Within DFT-r2SCAN, Zn6HfY5 in Immm is found to have a cohesion energy calculated with SO coupling of 3.27 eV/atom.
Within r2SCAN+rVV10, C18H22Cl4N6O4Pt in P-1 is found to have a cohesion energy calculated with SO coupling of 4.58 eV/atom.
ordered Mg0.5Zn0.5WN2 in P-3m1 was studied in DFT-r2SCAN, where its cohesion energy calculated with SO coupling equals 5.37 eV/atom.
Within DFT-r2SCAN, OsCa2K2O6 in C2/m is found to have a cohesion energy calculated with SO coupling of 4.91 eV/atom.